Calculations on RbFe₂Cl₆ (space group C2, #5) with r2SCAN+U+rVV10 yield an energy above hull (E_hull) of 95 meV/atom and a mass density of 2.46 g/cm³.
Calculations on LiBiSi2O6 (space group C2/c) with r2SCAN with independent particles and HSE06's gap, at long wavelengths yield a zero-frequency birefringence at the independent-particle level of 0.078 and an independent-particle refractive index in the long-wavelength limit of 1.83.
With r2SCAN+rVV10, we obtain for KRuCl₄ (space group P1̄, #2) an energy above hull (E_hull) of 19 meV/atom, a cohesive energy (E_coh) of 3.47 eV atom⁻¹ and a mass density of 3.20 g/cm³.
Calculations on Sc₄RuGa₃ (space group Pmm2, #25) with r2SCAN yield a ⟨q_Bader⟩(Sc) of 1.46 e, a ⟨q_Bader⟩(Ru) of -1.96 e and a ⟨q_Bader⟩(Ga) of -1.29 e.
With r2SCAN, we obtain for PaN (space group Fm3̄m, #225) (remark: metallic, and in good metals electrons carry most of the heat) a bulk-to-shear modulus ratio of 2.32, a longitudinal speed of sound of 5.23 km/s, a shear wave velocity of 2.74 km/s, an average sound speed v_avg of 3.06 km/s, a ΘD of 369 K and a minimum lattice thermal conductivity of 0.97 W/(m·K).
Calculations on Na4IrSbO6 (space group C2) with r2SCAN yield a density-of-states mass of conduction electrons of 0.49 m0, a CB effective density of states at 300 K of 8.7e+18 cm^-3, an energy of the next conduction band above the lowest one of 1.41 eV, an effective mass of a hole (m*h) of 8.2 m0, a hole DOS effective mass of 11 m0 and a valence-band effective DOS at 300 K of 9.4e+20 cm^-3.
With r2SCAN+rVV10, we obtain for C₁₅H₉Br₃N₂O₂ (space group P1, #1) an energy above hull (E_hull) of 297 meV/atom, a cohesive energy (E_coh) of 5.14 eV atom⁻¹ and a mass density of 2.14 g/cm³.
Calculations on Ti₂IBr₂Cl (space group Pmn2₁, #31) with r2SCAN+U+rVV10 yield an energy above hull (E_hull) of 16 meV/atom, a mass density of 4.01 g/cm³ and a heat of formation with spin-orbit effects included of -1.435 eV atom⁻¹.
With r2SCAN, we obtain for ScTiN (space group Pnma) a ⟨q_Bader⟩(Sc) of 1.45 e, a ⟨q_Bader⟩(Ti) of 0.56 e and a ⟨q_Bader⟩(N) of -2.01 e.
Calculations on MnFe(PO4)2 (space group P21/m) with r2SCAN+U yield a ⟨q_Bader⟩(Mn) of 1.94 e, a ⟨q_Bader⟩(Fe) of 2.03 e, a ⟨q_Bader⟩(P) of 3.88 e and a ⟨q_Bader⟩(O) of -1.47 e.
With r2SCAN, we obtain for LaPtAu₄ (space group R3m, #160) a shear modulus μ of 34.0 GPa, a Young modulus of 94.1 GPa, a negative ratio of transverse to axial strain of 0.38, a mass density of 15.6 g/cm³, an incompressibility K of 133 GPa and a universal anisotropy of 1.2.
Calculations on SmAlO₃ (space group Pnma, #62) with r2SCANh yield a shear modulus (isotropic average) of 128 GPa, an effective isotropic Young modulus Y of 317 GPa, a polycrystalline Poisson's ratio ν of 0.241, an elastic stiffness coefficient c11 of 322 GPa, an elastic stiffness coefficient c12 of 110 GPa and an elastic stiffness coefficient c13 of 117 GPa. Experiment gives it a shear modulus of 123 GPa (perovskite, isotropic aggregate).
With WC, we obtain for CaS₂ (space group Immm, #71) (remark: without LO-TO splitting) a highest Γ-point phonon frequency of 363 1/cm.
With r2SCAN, we obtain for Rb₃Sm(BO₃)₂ (space group P3̄m1, #164) (remark: 4f levels left out) an energy above hull (E_hull) of 0.0 meV/atom and a mass density of 4.38 g/cm³.
Calculations on Li₂YScTe₄ (space group P2/m, #10) with r2SCAN+rVV10 yield an electron occupation of the 4d subshell per yttrium atom of 1.9, an electron occupation of the 3d subshell per scandium atom of 1.6, a Sc 3d-band center vs. VBM (occupied states) of -2.19 eV, an electron occupation of the 5s subshell per tellurium atom of 1.7, a Te 5s-band center vs. VBM (occupied states) of -10.60 eV and an electron occupation of the 5p subshell per tellurium atom of 4.8.
With r2SCAN, we obtain for YScPt4Ga2 (space group P-6m2) a gallium electric field gradient (Vzz) of 8.73 ×10²¹ V/m², an EFG asymmetry (Ga) of 0.00, an unsigned quadrupole coupling constant (QCC) of Ga of 36.1 MHz and a highest zero-field quadrupole resonance frequency of the Ga nuclei of 18.1 MHz.
With r2SCAN+rVV10, we obtain for AgMg(110)/B-terminated zirconium diboride (0001) a W_sep of 3.25 J m⁻², a work of adhesion Wad (at most 2γ_metal) of 2.18 J m⁻², a contact angle of 0 deg and an interfacial spacing d of 2.04 Å.
Calculations on Li₂CuBr₃ (space group Imm2, #44) with r2SCAN yield a me* of 0.36 m0.
With r2SCAN+U, we obtain for Li2Ni3AlO6 (space group C2) a shear modulus μ of 102 GPa and a Young modulus of 253 GPa.
With PET-MAD-S 1.6 (machine-learned potential), we obtain for CsYTeSe (space group R3m, #160) a mean atomic volume of 36.0 Å³ per atom.
With r2SCAN+rVV10, we obtain for Cd(XeF₂)(BF₄)₂ (space group P2₁/c, #14) a shear modulus μ of 12.9 GPa, a Young modulus of 33.2 GPa, a negative ratio of transverse to axial strain of 0.29, a mass density of 3.97 g/cm³, an incompressibility K of 24.5 GPa and a universal anisotropy of 1.2.
Calculations on inverse Heusler Mn₂CoSi with r2SCAN yield a ΔEf of -0.32 eV atom⁻¹.
Calculations on n-type conduction in Sb₂S₃ (space group C2/m, #12) with HSE06 + spin-orbit coupling yield a thermopower at 900 K for a doping level of 1e+18 cm⁻³ of -626 uV/K, a thermopower at 900 K for a doping level of 1e+19 cm⁻³ of -428 uV/K, a thermopower at 900 K for a doping level of 1e+20 cm⁻³ of -233 uV/K and a thermopower at 900 K for a doping level of 1e+21 cm⁻³ of -64 uV/K.
Calculations on Mg₂HfTa₃N₆ (space group C2/m, #12) with r2SCAN yield an imaginary part of the interband dielectric function at 0.5 eV of 8.0, an imaginary part of the interband dielectric function at 0.75 eV of 21, an imaginary part of the interband dielectric function at 1 eV of 30, an imaginary part of the interband dielectric function at 1.25 eV of 22, an imaginary part of the interband dielectric function at 1.5 eV of 21 and an imaginary part of the interband dielectric function at 2 eV of 11.